First-principles data

| crystal | symmetry | case | theory | RPBE adsorption energy of H [eV] |
|---|---|---|---|---|
| ZnHf<sub>3</sub>O | Cmcm | (130) face | RPBE | -0.95 |
| ScSbS<sub>3</sub> | Pnma | (001) face | RPBE | 1.04 |